At the r²SCAN level, In₃Ni₅ in Cmmm shows an elastic modulus c11 of 170 GPa, an elastic modulus c12 of 137 GPa, an elastic modulus c13 of 141 GPa, an elastic modulus c22 of 208 GPa, an elastic modulus c23 of 101 GPa and an elastic modulus c33 of 212 GPa.
According to r²SCAN, Pd₂Sc₃Si₄ in C2/m has an elastic modulus c11 of 177 GPa, an elastic modulus c12 of 122 GPa, an elastic modulus c13 of 76.4 GPa, an elastic modulus c22 of 201 GPa, an elastic modulus c23 of 73.5 GPa and an elastic modulus c33 of 225 GPa.